Simulation summary

Q: What does DFT (r2SCAN) give for tetragonal Mg5La4Ca (space group P4/mmm)?
A: The net magnetic moment μ is 0.01 Bohr magnetons per atom.

Q: What does r²SCAN+rVV10 give for NaTl2U3Se8 (space group R3m)?
A: The net magnetic moment μ is 0.36 Bohr magnetons per atom.

Q: What does r²SCAN+rVV10 give for monoclinic UAu2Tl2Te4 (space group C2/m)?
A: The net magnetic moment μ is 0.00 Bohr magnetons per atom.

Task: estimate the DFT (r2SCAN) result for orthorhombic CuCoMnGe2 (space group Pmma).
Answer: net magnetic moment μ 0.00 Bohr magnetons per atom

Task: estimate the DFT-LDA result for orthorhombic Fe3C2 (space group Cmcm).
Answer: net magnetic moment μ 0.74 Bohr magnetons per atom

Task: estimate the r²SCAN+rVV10 result for monoclinic C16H12CoN2O6 (space group P2_1/c).
Answer: net magnetic moment μ 0.08 Bohr magnetons per atom

Q: What does r²SCAN+rVV10 give for rhombohedral VCrMn2Te6 (space group R3)?
A: The net magnetic moment μ is 1.31 Bohr magnetons per atom.

Q: What does r²SCAN+rVV10 give for monoclinic BiAg2IO6 (space group C2/m)?
A: The net magnetic moment μ is 0.00 Bohr magnetons per atom.

Task: estimate the DFT (r2SCAN) result for ScFePt6 (space group P4/mmm).
Answer: net magnetic moment μ 0.65 Bohr magnetons per atom

Task: estimate the DFT (r2SCAN) result for L12 Rh3Zr.
Answer: net magnetic moment μ 0.00 Bohr magnetons per atom

Task: estimate the HISS result for monoclinic VZrS3Se (space group Pm) (+0.75% uniaxial strain parallel to [010]) (remark: doubtful: the run may have ended in a false, metastable or unconverged electronic or spin state).
Answer: net magnetic moment μ 0.20 Bohr magnetons per atom

Q: What does PBEsol+U give for orthorhombic VMgO3 (space group Cmcm) (-3% axial strain along [001] at fixed cross-section)?
A: The net magnetic moment μ is 0.20 Bohr magnetons per atom.

Task: estimate the DFT (r2SCAN) result for K5Hg3F12 (space group P-62m).
Answer: net magnetic moment μ 0.05 Bohr magnetons per atom

Task: estimate the DFT (r2SCAN) result for monoclinic BaBS3 (space group P2_1/c).
Answer: net magnetic moment μ 0.00 Bohr magnetons per atom

Q: What does DFT (r2SCAN) give for triclinic Sn3CaF12 (space group P1)?
A: The net magnetic moment μ is 0.00 Bohr magnetons per atom.

Q: What does r²SCAN+rVV10 give for Rb6KO4 (space group P63mc)?
A: The net magnetic moment μ is 0.09 Bohr magnetons per atom.

Q: What does DFT (r2SCAN) give for tetragonal Pu2N2Te (space group I4/mmm)?
A: The net magnetic moment μ is 1.60 Bohr magnetons per atom.

Q: What does DFT (r2SCAN) give for Cu2Pd3O8 (space group C2/m)?
A: The net magnetic moment μ is 0.00 Bohr magnetons per atom.

Task: estimate the DFT (r2SCAN) result for BaSr2F7 (space group C2/m).
Answer: net magnetic moment μ 0.10 Bohr magnetons per atom

Task: estimate the DFT (r2SCAN) result for YFe4Cu3O12 (space group Im-3) (spins parallel).
Answer: net magnetic moment μ 0.70 Bohr magnetons per atom

Task: estimate the r²SCAN+U result for orthorhombic AlNi2YSr2O7 (space group Ima2).
Answer: net magnetic moment μ 0.00 Bohr magnetons per atom

Task: estimate the DFT (r2SCAN) result for tetragonal Ti5B2Bi (space group I4/mcm).
Answer: net magnetic moment μ 0.27 Bohr magnetons per atom

Q: What does DFT (r2SCAN) give for orthorhombic Ti2ZnGeS6 (space group Imma)?
A: The net magnetic moment μ is 0.00 Bohr magnetons per atom.

Task: estimate the r²SCAN+rVV10 result for MnSi2Bi (space group P4/mmm) (remark: the magnetic order is undecided).
Answer: net magnetic moment μ 0.03 Bohr magnetons per atom